{"compound": "Al2 Ca1 Ge2", "space_group": "#164", "system": "electrons in the conduction band", "method": "r2SCAN+SOC", "remark": "The undoped crystal's own electrons and holes change the coefficient by 10 μV/K or more up to 10²⁰ per cm³ at 300 K, up to 10²⁰ at 600 K and up to 10²⁰ at 900 K, and the second set's often at heavier doping and lower temperature too. Those values hang on the overlap, and on giving electrons and holes the same relaxation time. r2SCAN can close a real gap. HSE06 gives these bands no gap", "Seebeck coefficient at 900 K and a carrier concentration of 1e+18 cm⁻³ [μV K⁻¹]": -68, "Seebeck coefficient at 900 K and a carrier concentration of 1e+19 cm⁻³ [μV K⁻¹]": -71, "Seebeck coefficient at 900 K and a carrier concentration of 1e+20 cm⁻³ [μV K⁻¹]": -89, "Seebeck coefficient at 900 K and a carrier concentration of 1e+21 cm⁻³ [μV K⁻¹]": -80}
{"compound": "Ga2 Li1 Sb1 Se2", "space_group": "#186", "system": "temperature: 300, carriers: electrons, doping: 19", "method": "phonons at Γ and the response to a field (r2SCAN+rVV10)", "AMSET input static dielectric constant ε0": 10.0, "effective POP energy [meV]": 30}
{"compound": "La6 Sb1 Sn2 Te3", "space_group": "#12", "method": "r2SCAN+rVV10", "resistivity–mean free path product along the worst axis [×10⁻¹⁶ Ω m²]": 57.8}
{"compound": "alpha-Na2CuP2O7", "method": "r²SCAN", "energy above the convex hull [meV per atom]": 6, "cohesive energy per atom [eV/atom]": 4.89, "density [g/cm3]": 3.13}
{"compound": "S10 Sn3 Te2", "space_group": "#12", "method": "r2SCAN+rVV10", "remark": "with spin-orbit coupling", "E_compound − E_competing phases [meV per atom]": 51}
{"compound": "Hg1 Rb1 Sm1 Te3", "space_group": "#63", "method": "HSE", "remark": "4f levels left out", "computed Eg [eV]": 1.63}
{"compound": "AmOBr", "space_group": "P4/nmm", "method": "r²SCAN", "americium 6d density of states at the Fermi energy per eV per americium atom": 0.046, "americium 5f density of states at the Fermi energy per eV per americium atom": 0.76, "oxygen 2p density of states at the Fermi energy per eV per oxygen atom": 0.097, "bromine 4p density of states at the Fermi energy per eV per bromine atom": 0.012}
{"compound": "Ca1 La2 Mo1 O6", "space_group": "#14", "method": "r²SCAN", "density [g/cm3]": 6.06, "E_compound − E_competing phases [meV per atom]": 44, "cohesive energy per atom [eV/atom]": 6.41}